HfMn4Ni15 [P4/mmm] was studied in r2SCAN, where its magnitude of the Mn spin magnetic moment with spin-orbit coupling equals 3.58 μ_B and its total spin mag. moment incl. SO coupling equals 22.28 μB per formula unit.
Mg on Al's site next to interstitial Cu in α-Al2O3 [R-3c] was studied in HSE06 (remark: the host may rearrange around Mg_Al–Cu_i(-2); Mg_Al–Cu_i can rearrange into a lower defect; shallow levels aren't counted), where its lowest stable q equals -2 e.
ZnGa2Al [P4/mmm] was studied in r2SCAN, where its electric field gradient (EFG) Vzz at zinc nuclei equals 0.87 ×10²¹ V/m², its asymmetry parameter η of the Zn EFG tensor equals 0.00, its magnitude of the Zn quadrupole coupling constant equals 2.55 MHz, its highest-frequency Zn NQR line equals 0.766 MHz, its electric field gradient (EFG) Vzz at gallium nuclei equals 2.10 ×10²¹ V/m² and its asymmetry parameter η of the Ga EFG tensor equals 0.48.
Within PBEsol, ordered Sc0.25Ga0.5Al0.25N [P2/m] is found to have a bulk elastic modulus of 231 GPa.
KTlBr4 [P212121] was studied in r²SCAN+rVV10, where its cell volume per atom equals 33.0 Å³ per atom.
Zn3B7O13Cl [F-43c] was studied in r2SCAN, where its ΔEf equals -2.34 eV/atom.
Within r2SCAN, Ba5Au6 [Cmmm] is found to have a ΔEf of -0.79 eV/atom.
C22H24Te4 [P-1] was studied in TASK (remark: doubtful), where its electron effective mass equals 5.26 m₀.
CaNi5 [Imma] was studied in r2SCAN, where its spectral extent of optical hyperbolicity equals 0.00 eV and its average interband contribution to Im(ε) in the 800–2500 nm range equals 36.
SrAg5 [P6/mmm] was studied in r2SCAN, where its mean Sr Bader volume equals 20.3 Å^3 and its mean Ag Bader volume equals 21.9 Å^3.
Within r²SCAN+SOC, Li2Cu2ThSe4 [C2/m] is found to have a r2SCAN gap with SOC of 1.03 eV.
Within r²SCAN with HSE06 band edges, the point defect N_Ge in gamma-Ge3N4 (8a site (0.12, 0.12, 0.12), in equilibrium with the host's decomposition products) (remark: further charges may be stable) is found to have a defect formation energy ΔHD,q (q = +1, EF = EV) of 5.39 eV, a defect formation energy ΔHD,q (q = 0, EF = EV) of 7.55 eV, a defect formation energy ΔHD,q (q = -1, EF = EV) of 9.33 eV, a defect formation energy ΔHD,q (q = -2, EF = EV) of 12.79 eV and a defect formation energy ΔHD,q (q = -3, EF = EV) of 16.57 eV.